First-principles data

We ran r2SCAN shifted to the HSE06 gap on Rh2Mn3Se8 (No. 12) and found that its theoretical onset above band gap is 0.24 eV, its onset of direct absorption at 10 per μm is 1.15 eV, its direct absorption at 589 nm is 51 per μm and its efficiency of an ideal solar cell 0.5 μm thick by direct absorption is 15.6 %.

When RbAuSeS2 (C2/c) is calculated with r2SCAN+rVV10 shifted to the HSE06 gap, the theoretical onset above band gap is 0.27 eV, the onset of direct absorption at 10 per μm is 2.78 eV, the direct absorption at 589 nm is 0.00 per μm and the efficiency of an ideal solar cell 0.5 μm thick by direct absorption is 9.3 %.

When Na5AgS3 (C2/c) is calculated with r2SCAN shifted to the HSE06 gap, the theoretical onset above band gap is 0.04 eV, the onset of direct absorption at 10 per μm is 3.41 eV, the direct absorption at 589 nm is 0.00 per μm and the efficiency of an ideal solar cell 0.5 μm thick by direct absorption is 10.5 %.

We ran r2SCAN shifted to the HSE06 gap on RuZnSr2O5 (No. 36) and found that its theoretical onset above band gap is 0.59 eV, its onset of direct absorption at 10 per μm is 3.18 eV, its direct absorption at 589 nm is 0.00 per μm and its efficiency of an ideal solar cell 0.5 μm thick by direct absorption is 7.4 %.